formula  space group  functional  result
silver thiophosphate  I-42m  HSE06  unit cell volume 351.9 Å³; number of atoms in the cell 16; volume per atom 21.99 Å³
ScHfTi2N4  P2/m  SevenNet-l3i5 (machine-learned potential)  conventional cell volume (8 atoms) 84.82 Å³